First-principles data

CdAgCl3 (space group #12) was studied in r2SCAN+rVV10, where its computed band-gap energy equals 2.45 eV.
Within DFT-HSE06, NbZn2 (space group I4/mmm) is found to have a minimum optical phonon frequency ω_min at the Γ point (imaginary modes negative) of 153.8 cm-1.
Within r2SCAN+rVV10, Fr3SiTe3 (space group C2/m) is found to have a volume of 46.8 Å3/atom.
Within DFT-r2SCAN, Ba3Ga3TaSi2O14 (space group P321) is found to have a highest linear electro-optical (Pockels) coefficient of 1.11 pm/V, a maximum electro-optic figure of merit n³r of 6.55 pm/V and a max. EO figure of merit n³r/εr (εr parallel to the field) of 0.57 pm/V.
TiVCoAl (space group F-43m) was studied in DFT-r2SCAN, where its band-gap shift per unit pressure equals -7.8 meV/GPa, its computed band-gap deformation potential dE_g/d ln V equals 1.20 eV, its d(log moment)/d(log volume) equals 1.12 and its bulk modulus (K) equals 154 GPa.
N-type carriers in cubic antiperovskite Mg3AsN was studied in HSE06 + SOC, where its S at carrier concentration 1e+18 cm⁻³ and T = 300 K equals -490 μV/K, its S at carrier concentration 1e+19 cm⁻³ and T = 300 K equals -295 μV/K, its S at carrier concentration 1e+20 cm⁻³ and T = 300 K equals -127 μV/K and its S at carrier concentration 1e+21 cm⁻³ and T = 300 K equals -34 μV/K.
Within r2SCAN shifted to the HSE06 gap, NbPaIn2O8 (space group #65) is found to have a refractive index in the long-wavelength limit of 2.11, a high-frequency dielectric constant of 4.44, a n at 589 nm of 2.16, a Δn (long-wavelength limit) of 0.207, an optical anisotropy Δn (589 nm) of 0.226 and a constringence of 27.
Within r2SCAN+rVV10, C15H19CuN3O2 (space group #2) is found to have a nitrogen 2p occupation number per atom of 3.3, an occupied N 2p band center relative to the valence band maximum of -5.74 eV, a hydrogen 1s occupation number per atom of 0.7, an occupied H 1s band center relative to the valence band maximum of -6.41 eV, a copper 3d occupation number per atom of 9.3 and an occupied Cu 3d band center relative to the valence band maximum of -2.89 eV.
FeCu2GeS4 (space group #31) was studied in DFT-r2SCAN, where its magnetic moment equals 0.00 μB per atom.
TaHoN2 (space group #194) was studied in DFT-r2SCAN, where its G equals 182 GPa and its modulus of elasticity in tension equals 446 GPa.
Within DFT-PBEsol, CdCaNaSb (space group #216) (at the lattice parameters of NaCaCdBi) is found to have a minimum optical phonon frequency ω_min at the Γ point (imaginary modes negative) of 62.07 cm-1.
V2O5 (space group C2/m) was studied in DFT-r2SCAN, where its b-axis electron effective mass equals 1.4 m_e, its electron mass in a direction 8° away from the perpendicular to the b–c plane equals 3.5 m_e and its electron effective mass at 8° from the c axis equals 12 m_e.
Within DFT-r2SCAN, Al2Pd3 (space group #194) is found to have a palladium 4d occupation number per atom of 9.3, a barycentre of the filled part of the Pd 4d band referenced to the Fermi energy of -3.54 eV, an aluminum 3p occupation number per atom of 1.8 and a barycentre of the filled part of the Al 3p band referenced to the Fermi energy of -3.68 eV.
NbTi3La3Ba2O15 (space group #158) was studied in r2SCAN + SOC, where its VB spin splitting equals 0.00 meV and its SOC-induced conduction-band spin splitting equals 0.00 meV.
Within DD-RSH-CAM, a Se monovacancy (VSe) in Cd3Hg2SeS4 (space group #119) (remark: further charges may be stable) is found to have a transition level ε(+2/0) measured from the VBM of 1.03 eV and a transition level ε(+2/0) measured down from the CBM of 0.33 eV.
Within DFT-r2SCAN, CaBe(PO4)F (space group P21/c) is found to have a calcium phonon band centre of 207 cm-1, a beryllium phonon band centre of 700 cm-1, a phosphorus phonon band centre of 654 cm-1, an oxygen phonon band centre of 540 cm-1 and a fluorine phonon band centre of 304 cm-1.